DFT results

compound & symmetry & theory & reflectance (450 nm) [%] & reflectance (550 nm) [%] & reflectance (633 nm) [%] & reflectance (650 nm) [%] \\
\hline
tetragonal TiNbPd & P4/nmm, no. 129 & DFT-r2SCAN & 55 & 60 & 60 & 61 \\
orthorhombic Ba2PtAu3 & Pmm2, no. 25 & DFT-r2SCAN & 40 & 38 & 39 & 39 \\
tetragonal Zr3Zn2Al & P4/mmm, no. 123 & DFT-r2SCAN & 51 & 51 & 53 & 53 \\
Zr4SnN3 & P63/mmc & DFT-r2SCAN & 56 & 70 & 64 & 64 \\
OsSe2 & Pa-3 & DFT-r2SCAN & 46 & 47 & 45 & 45 \\
tetragonal HfRh4Zn2Sn & P4/mmm, no. 123 & DFT-r2SCAN & 51 & 53 & 49 & 47 \\
orthorhombic SrNi5Ge3 & Cmcm, no. 63 & DFT-r2SCAN & 51 & 54 & 60 & 61 \\
LaZrS3 & Cmcm & DFT-r2SCAN & 26 & 16 & 20 & 21 \\